Calculated properties

1. PrScO3(100)/Si(110) interface: r2SCAN+rVV10 with HSE06 band edges (remark: 4f levels left out) valence band offset (PrScO3 relative to Si) -3.36 eV, conduction band offset (PrScO3 relative to Si) 1.59 eV